Computed values

YPd2GeSi (space group I4mm) by r²SCAN => color coordinate L* 75, CIE 1976 a* coordinate 5, yellowness (b*) 11, C*ab 12
CaLa2SnO (space group P4/mmm) by r2SCAN+rVV10 => 450 nm reflectance 44 %, 550 nm reflectance 39 %, 633 nm reflectance 37 %, 650 nm reflectance 37 %
indium monophosphide (InP), indium-on-phosphorus antisite defect (In(P)), growth conditions giving the lowest defect formation energy by r2SCAN+rVV10 with HSE06 band edges => E_f(q = +2, EF = E_VBM) 1.35 eV, E_f(q = +1, EF = E_VBM) 1.62 eV, E_f(q = 0, EF = E_VBM) 2.26 eV, E_f(q = -1, EF = E_VBM) 3.25 eV, E_f(q = -2, EF = E_VBM) 4.74 eV
TaTi₅N₆ (space group C2/m, no. 12) by r2SCAN+rVV10 => heat of formation -1.90 eV atom⁻¹
IrY₃S₂ (space group I4/mmm, no. 139) by r²SCAN => λ_dip (reflectance) 730 nm, reflectivity at the dip wavelength 15 %
V5Mo2 (space group C2/m), (100) surface, 9.0 Å film by PBEsol => specific surface energy 3.16 J/m²
monoclinic TaON (111)/rhombohedral NaHoS₂ (10-14) interface by r2SCAN+rVV10 => work of separation 0.835 J/m², shortest interatomic distance across the interface 2.22 Å, interface dipole potential 0.383 eV
Mg2ZnS3 (space group P-3m1) by SCAN+rVV10 => mean atomic volume 16.9 Å3/atom
Ga₅PdY (space group P4/mmm, no. 123) by r²SCAN => ⟨V_Bader⟩(Y) 15.0 Å3, ⟨V_Bader⟩(Pd) 19.6 Å3, ⟨V_Bader⟩(Ga) 18.8 Å3
Pt4AuIn (space group P21/m) by r²SCAN => EFG Vzz (In) -3.88 ×10²¹ V/m², quadrupole asymmetry parameter for indium 0.26, In quadrupolar coupling constant CQ (absolute value) 72.4 MHz, position of the highest-frequency peak in the indium NQR spectrum 12.0 MHz
Co₈Mo (space group I4/mmm, no. 139) by r2SCAN+SOC => magnetic anisotropy constant K -0.34 MJ/m³, magnetocrystalline anisotropy energy -0.027 meV per magnetic atom, net spin magnetization 1.50 T
SnMgBa₂S₅ (space group Cmc2₁, no. 36) by HSE06 => calculated direct band gap 1.26 eV, calculated band-gap energy (incl. SOC) 1.23 eV, calculated min. direct gap (incl. SOC) 1.23 eV
KCsSe (space group F-43m, no. 216) by mBEEF => heat of formation -1.21 eV atom⁻¹
Cr2Pt6B (space group Fm-3m) by r²SCAN => chromium 3d density of states at the Fermi energy per eV per chromium atom 1.44, platinum 5d density of states at the Fermi energy per eV per platinum atom 0.68, boron 2p density of states at the Fermi energy per eV per boron atom 0.068
AlAu₄Ca₂Si₃ (space group P-4m2, no. 115) by r²SCAN => 400–700 nm absorption cross section per volume of a sphere in water in the small-particle limit 21 μm²/μm³, 700–1350 nm absorption cross section per volume of a sphere in water in the small-particle limit 7.4 μm²/μm³
Rh₄YLa₂As₃ (space group P-4m2, no. 115) by r²SCAN => lanthanum 5d density of states at the Fermi energy per eV per lanthanum atom 0.62, lanthanum 4f density of states at the Fermi energy per eV per lanthanum atom 0.076, yttrium 4d density of states at the Fermi energy per eV per yttrium atom 0.54, rhodium 4d density of states at the Fermi energy per eV per rhodium atom 0.54, arsenic 4s density of states at the Fermi energy per eV per arsenic atom 0.016, arsenic 4p density of states at the Fermi energy per eV per arsenic atom 0.23